r2SCAN predicts that Nb₂Pd₅Pt₅ (C2/m, #12) has a magnetic moment per atom of 0.0 μB per atom.
r2SCAN gives Sb₂Ti₆V (P6̄2m, #189) (remark: metallic, and in good metals electrons carry most of the heat) a Pugh ratio (K/G) of 2.50, a longitudinal wave speed c_L of 5.41 km/s, a transverse speed of sound of 2.76 km/s, an average sound velocity of 3.09 km/s, a characteristic Debye temperature Θ of 352 K and a minimum phonon thermal conductivity of 0.89 W/(m K).
r²SCAN+rVV10 predicts that the 1L PtSe₂/Zn(0001) interface has an energy per unit area to separate the interface into unrelaxed slabs of 0.572 J m⁻², an interlayer spacing at the contact of 2.931 Å, a contact work function of 4.283 eV and an E_vac(with sheet) − E_vac(without sheet) of 0.405 eV.
r²SCAN+U gives CrRhO4 (Cmmm) a CIELAB lightness L* of 52, an a* value of 2, a CIELAB b* of -10 and a chroma (C*_ab) of 10.
r²SCAN+rVV10 predicts that Cs8OCl3F3 (R-3m) has a main component V_zz of the EFG tensor at O of 0.198 ×10²¹ V/m², an EFG asymmetry (O) of 0.00, a modulus of the oxygen nuclear quadrupole coupling e²Qq/h of 0.122 MHz, a highest O NQR frequency of 0.037 MHz, a main component V_zz of the EFG tensor at Cl of -1.13 ×10²¹ V/m² and an EFG asymmetry (Cl) of 0.03.
r2SCAN gives a gamma-O₂Te(010) slab (Te-terminated, with O beneath, from the bulk band edges) a surface EA of 2.4 eV.
HSE06 predicts that C₁₁H₁₂N₄O₃S (P1̄, #2) has a theoretical minimum direct band gap of 3.55 eV and a theoretical fundamental gap including spin–orbit effects of 3.52 eV.
r²SCAN+U predicts that Ba₂LaO₇Ti₂ (I4/mmm, #139) has a max. atomic-sphere spin moment m_s of 0.31 Bohr magnetons.